When RbTa2N3 [P-3m1, #164] is calculated with r2SCAN meta-GGA, the magnetic moment is 0.00 μB per formula unit. When Tl2CuBr4 [P4/mmm] is calculated with r²SCAN+U+rVV10, the magnetic moment is 0.00 μB/formula unit. When Y2AsI2 [P-3m1] is calculated with r²SCAN+rVV10, the net magnetic moment per f.u. is 0.00 μ_B. When Ti2RuO6 [Pbcn, #60] is calculated with r2SCAN meta-GGA, the total moment μ_tot is 0.00 μB per formula unit. When YAuO2 [R-3m, #166] is calculated with r2SCAN meta-GGA, the magnetic moment is 0.00 μB/formula unit. When Gd2In [P63/mmc, #194] is calculated with DFT (PBEsol), the magnetic moment per formula unit is 15.01 μB. We ran r2SCAN meta-GGA on Y3AsTe2Cl2 [Cmmm, #65] and found that its total spin moment is 0.00 μB per formula unit. We ran r2SCAN meta-GGA on MnCo2NiB4 [Pm, #6] (remark: another spin order may be lower) and found that its total magnetic moment per formula unit is 1.12 μB.